According to r²SCAN, ZrMoMn4 in F-43m has a unit cell volume of 364.3 Å³, a number of formula units Z of 4 and a volume per atom of 15.18 Å³.

According to PET-OMat-S (machine-learned potential), AuInSi in I4mm has a unit cell volume (6 atoms) of 122.6 Å³.

According to rev-vdW-DF2, HfZrTiSnS$_{8}$ in P2/m has a unit cell volume (Z = 1) of 259.8 Å³.

At the MACE-MPA-0 (machine-learned potential) level, NaIn$_{2}$I$_{3}$ in Immm shows a cell volume V of 494.0 Å³ and a number of atoms in the cell of 12.

According to GGA-PBE, BiRuO$_{3}$ in R3c has a volume of the unit cell (hexagonal axes, 30 atoms) of 370.5 Å³.

At the PET-OMAD-S (machine-learned potential) level, LaIn3 in Pm-3m shows a unit-cell volume (4 atoms) of 103.9 Å³ and a volume per atom of 25.98 Å³.

At the r²SCAN+rVV10 level, ThSb$_{3}$N in P2$_{1}$/m shows a unit cell volume of 261.9 Å³ and a number of atoms in the cell of 10.

At the HSE level, In$_{3}$NSb$_{2}$ in I-4m2 shows a conventional cell volume of 325.4 Å³ and a number of formula units Z of 2.

At the r²SCAN level, ZnAl$_{2}$Si$_{2}$ in P4$_{2}$/nmc shows a conventional cell volume (40 atoms) of 789.6 Å³.

According to r²SCAN, In$_{3}$Ga$_{3}$P$_{2}$As$_{4}$ in Pm has a volume of the conventional unit cell (12 atoms) of 295.3 Å³.

According to DFT-LDA, A15 trimolybdenum silicide in Pm-3n has a volume of the unit cell of 113.4 Å³, a number of atoms in the cell of 8 and a volume per atom of 14.17 Å³.

According to MACE-MPA-0 (machine-learned potential), SrCa$_{3}$O$_{4}$ in Pm-3m has a volume of the conventional unit cell of 120.4 Å³, a number of formula units Z of 1 and a volume per atom of 15.04 Å³.

At the r²SCAN level, Y$_{2}$Zr$_{3}$Sn$_{4}$ in P2$_{1}$/c shows a volume of the conventional unit cell of 445.1 Å³ and a number of formula units Z of 2.

According to r²SCAN+rVV10, Rb3TlTh2Se6 in C2/m has a cell volume V of 810.0 Å³, a number of atoms in the cell of 24 and a volume per atom of 33.75 Å³.

At the r²SCAN+rVV10 level, Cu$_{12}$Sb$_{3}$AsS$_{16}$ in Amm2 shows a volume of the unit cell (Z = 2) of 1203 Å³.

At the MACE-MPA-0 (machine-learned potential) level, CoRhAs$_{2}$P$_{2}$ in Pc shows a cell volume of 185.6 Å³ and a number of atoms in the cell of 12.

According to r²SCAN, AcRuGe in P4/nmm has a unit-cell volume (6 atoms) of 144.1 Å³ and a volume per atom of 24.01 Å³.

At the r²SCAN level, PbGaTaO$_{5}$ in C2/c shows a cell volume of 443.8 Å³ and a number of formula units Z of 4.

At the EAM (force field) level, MoAu2Cu in P4/mmm shows a cell volume (Z = 1) of 63.99 Å³.

At the GGA-PBE level, Li2MgSiS4 in Pmn21 shows a unit cell volume of 328.2 Å³ and a number of formula units Z of 2.

At the GGA-PBEsol level, Mn3As2 in C2/m shows a volume of the unit cell (Z = 4) of 266.0 Å³ and a volume per atom of 13.30 Å³.

According to PET-OMat-S+D3(BJ) (machine-learned potential), SrSbVO$_{5}$ in P-1 has a unit cell volume (16 atoms) of 247.0 Å³.

At the r²SCAN level, ZrTi$_{2}$Nb in Pmm2 shows a unit-cell volume of 75.56 Å³ and a number of atoms in the cell of 4.

According to DFT-LDA, sodium telluride in P6$_{3}$/mmc has a conventional cell volume (Z = 2) of 153.5 Å³ and a volume per atom of 25.58 Å³.